Computed values

## NbTiScB6 [No. 187]
phonons alone in r2SCAN, at 300 K results
mean free path of electrons at 300 K in r2SCAN: 32.6 nm

## C15 Ni2La [No. 227]
phonons alone in r2SCAN, at 300 K results
mean free path of electrons at 300 K in r2SCAN: 5.0 nm

## Co2YSi2 [No. 129]
phonons alone in r2SCAN, at 300 K results
mean free path of electrons at 300 K in r2SCAN: 2.6 nm

## Ti2CN [No. 166]
phonons alone in r2SCAN, at 300 K results
mean free path of electrons at 300 K in r2SCAN: 7.0 nm

## Sc7O8 [Fm-3m]
phonons alone in r2SCAN, at 300 K results
mean free path of electrons at 300 K in r2SCAN: 4.4 nm